First-principles data

Within r²SCAN, BaNiAl9 (P63/mmc) is found to have a mean net atomic charge of Ba from Bader analysis of 1.09 e, a mean net atomic charge of Ni from Bader analysis of -4.15 e and a mean net atomic charge of Al from Bader analysis of 0.34 e.

Within r²SCAN, tetragonal ordered Ba₀.₈Sr₀.₂Au (P4/mmm) is found to have a mean net atomic charge of Ba from Bader analysis of 1.23 e, a mean net atomic charge of Sr from Bader analysis of 1.37 e and a mean net atomic charge of Au from Bader analysis of -1.25 e.

Within r²SCAN+rVV10, monoclinic V₂OF₈ (P2/c) is found to have a mean net atomic charge of V from Bader analysis of 2.54 e, a mean net atomic charge of O from Bader analysis of -0.81 e and a mean net atomic charge of F from Bader analysis of -0.53 e.

Within r²SCAN, cubic CmPt₂ (Fd3̄m) is found to have an average QTAIM charge on Cm of 1.47 e and a mean net atomic charge of Pt from Bader analysis of -0.74 e.